DFT results

r2SCAN meta-GGA run on LiYCo2Al2 intermetallic (Imm2, No. 44) finished: magnetic moment per formula unit = 2.25 μB
PBE+U run on Gd3Ag2Cd6 intermetallic (Im-3m, No. 229) (remark: another spin order may be lower) finished: net magnetic moment = 23.88 μB per formula unit
r2SCAN meta-GGA run on lead zirconium tungsten sulfide (PbZrW2S6) (P63/m, No. 176) finished: total magnetic moment = 0.00 μB/formula unit
HSE06 hybrid DFT run on Cs2GeTe3 (P-1, No. 2) finished: magnetic moment per formula unit = 0.00 μB